DFT results

crystal	symmetry	functional	result
Y3Zr2N4	P-3m1, No. 164	r2SCAN+rVV10	mean Bader effective charge Q_B of Y 1.33 e; mean Bader effective charge Q_B of Zr 2.07 e; mean Bader effective charge Q_B of N -1.97 e
CuScSe2	C2/m, No. 12	r2SCAN meta-GGA	mean Bader effective charge Q_B of Cu 0.43 e; mean Bader effective charge Q_B of Sc 1.77 e; mean Bader effective charge Q_B of Se -1.10 e
GaUCl6	C2/m, No. 12	r2SCAN+rVV10	mean Bader effective charge Q_B of Ga 0.83 e; mean Bader effective charge Q_B of U 2.48 e; mean Bader effective charge Q_B of Cl -0.55 e
YIrAl5	P4/mmm, No. 123	r2SCAN meta-GGA	mean Bader effective charge Q_B of Y 1.34 e; mean Bader effective charge Q_B of Ir -5.18 e; mean Bader effective charge Q_B of Al 0.77 e
VMn3Pd12	P4/mmm, No. 123	r2SCAN meta-GGA	mean Bader effective charge Q_B of V 1.30 e; mean Bader effective charge Q_B of Mn 0.96 e; mean Bader effective charge Q_B of Pd -0.35 e
EuMgCdTl	F-43m, No. 216	r2SCAN meta-GGA	mean Bader effective charge Q_B of Eu 1.17 e; mean Bader effective charge Q_B of Mg 1.35 e; mean Bader effective charge Q_B of Cd -1.06 e; mean Bader effective charge Q_B of Tl -1.46 e
Zr10C9	C2/c	r2SCAN meta-GGA	mean Bader effective charge Q_B of Zr 1.86 e; mean Bader effective charge Q_B of C -2.07 e
Nb3Zn	Pm-3m, No. 221	r2SCAN meta-GGA	mean Bader effective charge Q_B of Nb 0.25 e; mean Bader effective charge Q_B of Zn -0.76 e
CaRu2Al9	P6/mmm, No. 191	r2SCAN meta-GGA	mean Bader effective charge Q_B of Ca 1.30 e; mean Bader effective charge Q_B of Ru -4.61 e; mean Bader effective charge Q_B of Al 0.88 e
Te17Se12	P1, No. 1	r2SCAN+rVV10	mean Bader effective charge Q_B of Te 0.23 e; mean Bader effective charge Q_B of Se -0.32 e
HfPdAuGa	F-43m	r2SCAN meta-GGA	mean Bader effective charge Q_B of Hf 1.82 e; mean Bader effective charge Q_B of Pd -0.91 e; mean Bader effective charge Q_B of Au -1.19 e; mean Bader effective charge Q_B of Ga 0.28 e
Y8CuAg2	Cm, No. 8	r2SCAN meta-GGA	mean Bader effective charge Q_B of Y 0.83 e; mean Bader effective charge Q_B of Cu -2.47 e; mean Bader effective charge Q_B of Ag -2.08 e